[WC] Al1 Co1 Ni1 Ti1 (space group F4̄3m) (remark: doubtful): total magnetic moment = 0.77 μB/formula unit
[r2SCAN meta-GGA] Ni2 Pd3 (space group P4/nmm): net moment per formula unit = 2.47 μB
[LDA+SOC] Ga1 Mn1 Rh2 (space group Fm3̄m) (remark: other calculations of this phase find no net moment): net magnetic moment = 4.07 μB/formula unit
[r2SCAN meta-GGA] Cu23BeAl8 (space group Fm-3m): net magnetic moment per formula unit = 0.00 μB
[r²SCAN+rVV10] Cl2 Ir1 Th2 (space group P3̄m1): net magnetic moment per formula unit = 0.00 μB
[r²SCAN+U] CuCrO₂ (cuprous chromite) (space group R3̄m): total magnetic moment = 0.00 μB/formula unit
[r2SCAN meta-GGA] TiPdAl (space group P63/mmc): net moment = 0.00 μB per formula unit
[DFT (PBE)] SiO₂ (silica) (space group P4̄m2): magnetic moment = 0.00 μB/formula unit
[r²SCAN+rVV10] cubic Laves phase GdPt₂: net moment per formula unit = 7.1 μB
[r2SCAN meta-GGA] K1 Nb1 Te2 (space group P6₃/mmc): net magnetic moment = 0.00 μB per formula unit
[r2SCAN meta-GGA] Al3 Pt1 U2 (space group P6₃/mmc): total magnetic moment = 4.32 μB per formula unit
[DFT (PBE)] Mn3CoPdNi (space group P4mm) (remark: another spin order may be lower): magnetic moment per formula unit = 13.62 μB